First-principles data

Compound  Symmetry  Functional  Volume of the conventional unit cell (10 atoms) [Å³]
iron tetraboride (FeB4)  Immm  GGA-PBEsol  71.29